Calculated properties

Crystal; Symmetry; Functional; Magnetic moment [μB per atom]
tetragonal As1 K1 Mn2 Se1; I4mm, #107; r2SCAN+rVV10; 0.00